Calculated properties

| formula | symmetry | method | result |
|---|---|---|---|
| Cu2PbSnSe5 | P3m1 | DFT (LDA) | cell volume 186.4 Å³; number of formula units Z 1 |
| Ga2PAs | Cm, no. 8 | MACE-MPA-0 (machine-learned potential) | cell volume V (24 atoms) 535.1 Å³ |